## Al4CuPt3Y2 in P-4m2
r²SCAN results
Y 4d partial density of states at the Fermi level per eV per Y atom: 1.02
Pt 5d partial density of states at the Fermi level per eV per Pt atom: 0.31
Cu 3d partial density of states at the Fermi level per eV per Cu atom: 0.13
Al 3p partial density of states at the Fermi level per eV per Al atom: 0.60

## Ga5Rh2Sr in Immm
r²SCAN results
Sr 4d partial density of states at the Fermi level per eV per Sr atom: 0.32
Rh 4d partial density of states at the Fermi level per eV per Rh atom: 0.50
Ga 4s partial density of states at the Fermi level per eV per Ga atom: 0.042
Ga 4p partial density of states at the Fermi level per eV per Ga atom: 0.33

## AgPd2Se3 in P-3m1
r²SCAN results
Ag 4d partial density of states at the Fermi level per eV per Ag atom: 0.018
Pd 4d partial density of states at the Fermi level per eV per Pd atom: 0.033
Se 4p partial density of states at the Fermi level per eV per Se atom: 0.073

## ordered SrCuAs0.5P0.5 in P-6m2
r²SCAN results
Sr 4d partial density of states at the Fermi level per eV per Sr atom: 0.069
Cu 3d partial density of states at the Fermi level per eV per Cu atom: 0.003
As 4s partial density of states at the Fermi level per eV per As atom: 0.00
As 4p partial density of states at the Fermi level per eV per As atom: 0.015
P 3p partial density of states at the Fermi level per eV per P atom: 0.008

## Ba3Cu3Si2 in R-3m
r²SCAN results
Ba 5d partial density of states at the Fermi level per eV per Ba atom: 0.75
Cu 3d partial density of states at the Fermi level per eV per Cu atom: 0.054
Si 3p partial density of states at the Fermi level per eV per Si atom: 0.14

## Nb2RhTi5 in Fmm2
r²SCAN results
Ti 3d partial density of states at the Fermi level per eV per Ti atom: 1.18
Nb 4d partial density of states at the Fermi level per eV per Nb atom: 1.33
Rh 4d partial density of states at the Fermi level per eV per Rh atom: 0.35

## AuIn5Pd6 in Immm
r²SCAN results
Pd 4d partial density of states at the Fermi level per eV per Pd atom: 0.23
Au 5d partial density of states at the Fermi level per eV per Au atom: 0.092
In 5s partial density of states at the Fermi level per eV per In atom: 0.080
In 5p partial density of states at the Fermi level per eV per In atom: 0.34

## As2Ni8P in C2/m
r²SCAN results
Ni 3d partial density of states at the Fermi level per eV per Ni atom: 0.42
As 4s partial density of states at the Fermi level per eV per As atom: 0.030
As 4p partial density of states at the Fermi level per eV per As atom: 0.27
P 3p partial density of states at the Fermi level per eV per P atom: 0.19

## B2Pt2Rh3 in C2/m
r²SCAN results
Rh 4d partial density of states at the Fermi level per eV per Rh atom: 1.33
Pt 5d partial density of states at the Fermi level per eV per Pt atom: 0.75
B 2p partial density of states at the Fermi level per eV per B atom: 0.097

## Ba3Nb2O9Ti in P-3m1
r2SCAN+U results
Ba 5d partial density of states at the Fermi level per eV per Ba atom: 0.036
Ti 3d partial density of states at the Fermi level per eV per Ti atom: 1.00
Nb 4d partial density of states at the Fermi level per eV per Nb atom: 0.90
O 2p partial density of states at the Fermi level per eV per O atom: 0.040

## Al4Au4Ba in P42/nmc
r²SCAN results
Ba 5d partial density of states at the Fermi level per eV per Ba atom: 0.63
Au 5d partial density of states at the Fermi level per eV per Au atom: 0.084
Al 3p partial density of states at the Fermi level per eV per Al atom: 0.46

## AlScZr2 in Cmcm
r²SCAN results
Sc 3d partial density of states at the Fermi level per eV per Sc atom: 0.94
Zr 4d partial density of states at the Fermi level per eV per Zr atom: 1.31
Al 3p partial density of states at the Fermi level per eV per Al atom: 0.25

## ZnIn6Sn2 in C2/m
r²SCAN results
Zn 3d partial density of states at the Fermi level per eV per Zn atom: 0.008
In 5s partial density of states at the Fermi level per eV per In atom: 0.13
In 5p partial density of states at the Fermi level per eV per In atom: 0.30
Sn 5s partial density of states at the Fermi level per eV per Sn atom: 0.077
Sn 5p partial density of states at the Fermi level per eV per Sn atom: 0.42

## Co2RuY6 in Immm
r²SCAN results
Y 4d partial density of states at the Fermi level per eV per Y atom: 0.62
Co 3d partial density of states at the Fermi level per eV per Co atom: 0.77
Ru 4d partial density of states at the Fermi level per eV per Ru atom: 0.27

## MgMn4S8 in R-3m
r²SCAN results
Mn 3d partial density of states at the Fermi level per eV per Mn atom: 0.10
S 3p partial density of states at the Fermi level per eV per S atom: 0.075

## B4NbV in P6/mmm
r²SCAN results
Nb 4d partial density of states at the Fermi level per eV per Nb atom: 0.57
V 3d partial density of states at the Fermi level per eV per V atom: 1.24
B 2p partial density of states at the Fermi level per eV per B atom: 0.086

## TiCuZn in P-6m2
r²SCAN results
Ti 3d partial density of states at the Fermi level per eV per Ti atom: 1.13
Cu 3d partial density of states at the Fermi level per eV per Cu atom: 0.12
Zn 3d partial density of states at the Fermi level per eV per Zn atom: 0.016

## Ag8CaZn4 in I4/mmm
r²SCAN results
Ca 3d partial density of states at the Fermi level per eV per Ca atom: 0.48
Ag 4d partial density of states at the Fermi level per eV per Ag atom: 0.040
Zn 3d partial density of states at the Fermi level per eV per Zn atom: 0.006

## Ca2InLaTe4 in P2/m
r2SCAN+rVV10 results
Ca 3d partial density of states at the Fermi level per eV per Ca atom: 0.022
La 5d partial density of states at the Fermi level per eV per La atom: 0.079
La 4f partial density of states at the Fermi level per eV per La atom: 0.003
In 5s partial density of states at the Fermi level per eV per In atom: 0.064
In 5p partial density of states at the Fermi level per eV per In atom: 0.001
Te 5s partial density of states at the Fermi level per eV per Te atom: 0.001

## CuF9Na2Rb3 in P-3m1
r²SCAN results
Cu 3d partial density of states at the Fermi level per eV per Cu atom: 1.79
F 2p partial density of states at the Fermi level per eV per F atom: 1.01

## Ge4Pd3Y2 in Cmce
r²SCAN results
Y 4d partial density of states at the Fermi level per eV per Y atom: 0.58
Pd 4d partial density of states at the Fermi level per eV per Pd atom: 0.29
Ge 4s partial density of states at the Fermi level per eV per Ge atom: 0.046
Ge 4p partial density of states at the Fermi level per eV per Ge atom: 0.34

## Ca3CuZn2 in Pnma
r²SCAN results
Ca 3d partial density of states at the Fermi level per eV per Ca atom: 0.59
Cu 3d partial density of states at the Fermi level per eV per Cu atom: 0.059
Zn 3d partial density of states at the Fermi level per eV per Zn atom: 0.005

## Au9LaZn3 in C2/m
r²SCAN results
La 5d partial density of states at the Fermi level per eV per La atom: 0.79
La 4f partial density of states at the Fermi level per eV per La atom: 0.098
Au 5d partial density of states at the Fermi level per eV per Au atom: 0.076
Zn 3d partial density of states at the Fermi level per eV per Zn atom: 0.007

## AuGa4PdSr2 in Amm2
r²SCAN results
Sr 4d partial density of states at the Fermi level per eV per Sr atom: 0.39
Pd 4d partial density of states at the Fermi level per eV per Pd atom: 0.19
Au 5d partial density of states at the Fermi level per eV per Au atom: 0.088
Ga 4s partial density of states at the Fermi level per eV per Ga atom: 0.056
Ga 4p partial density of states at the Fermi level per eV per Ga atom: 0.41